1. KSrTa2O6(001) surface (P4/mmm, No. 123): DFT (PBEsol) surface energy 1.05 J/m²
2. cuprous oxide(111) surface (Fd-3m, No. 227), top layer a half layer of Cu, then O: r2SCAN meta-GGA surface energy 0.63 J/m²
3. Sc7In8TiSe16(12-1) surface (C2/m, No. 12): r2SCAN meta-GGA surface energy 0.35 J/m²
4. La3AgGeS7(10-10) surface (P6_3, No. 173), top layer S, then S and La: r2SCAN meta-GGA surface energy 0.63 J/m²
5. Ta2Mo2C3(001) surface (C2/m, No. 12): r2SCAN meta-GGA surface energy 2.35 J/m²
6. CdZn4O5 (P3m1), (21-30) surface: r2SCAN meta-GGA surface energy 1.00 J/m²
7. GaCr5Se8(20-1) surface (C2/m, No. 12): r2SCAN meta-GGA surface energy 0.28 J/m²
8. LaSn(001) surface (Cmcm, No. 63), top layer LaSn, then LaSn: r2SCAN meta-GGA surface energy 0.80 J/m²
9. MoRh4Pt4(100) surface (I4/mmm, No. 139), film thickness 8.2 Å: r2SCAN+SOC (remark: doubtful: it includes the strain energy of another functional's geometry) surface energy 2.52 J/m²
10. Ca6SiBi2(011) surface (P2_1/c, No. 14): r2SCAN meta-GGA surface energy 0.52 J/m²
11. francium astatide(110) surface (Pm-3m, No. 221), film thickness 6.6 Å: PET-MAD-S 1.6 (machine-learned potential) surface energy 0.14 J/m²
12. barium manganese fluoride(010) surface (Cmc2_1, No. 36): r2SCAN+U surface energy 0.38 J/m²